First-principles data

CuBC4N4 (P-43m) by a fit to the RPA's screening (on r²SCAN's bands) → inverse range of the screening 1.22 Å⁻¹
InSiSe3 (P-31m, #162) by a fit to the RPA's screening (on r²SCAN's bands) → inverse range of the screening 1.21 Å⁻¹
alpha-BiB3O6 (C2, #5) by a fit to the RPA's screening (on r²SCAN's bands) → inverse range of the screening 1.38 Å⁻¹
TlIn5S6 (P21/m, #11) by a fit to the RPA's screening (on r²SCAN's bands) → inverse range of the screening 1.20 Å⁻¹
wolframite InNbO4 by a fit to the RPA's screening (on r²SCAN's bands) → inverse range of the screening 1.43 Å⁻¹
Ag2W2O7 (P-1, #2) by a fit to the RPA's screening (on r²SCAN's bands) → inverse range of the screening 1.38 Å⁻¹
ScO2 (C2/m) by a fit to the RPA's screening (on r²SCAN's bands) → inverse range of the screening 1.50 Å⁻¹
As2Te2S (R-3m, #166) by a fit to the RPA's screening (on r²SCAN's bands) → inverse range of the screening 1.26 Å⁻¹